First-principles data

MgMoN2 [P6_3/mmc], (0001) in-plane biaxial strain of +2% by DFT (PBEsol) (remark: without LO-TO splitting) => ω_max(Γ) 757 cm⁻¹